Computed values

DFT (r2SCAN) run on Sc2Pd4CuSn (space group R-3m) finished: imaginary dielectric function ε2 (interband only) at 3 eV = 11, imaginary dielectric function ε2 (interband only) at 5 eV = 7.0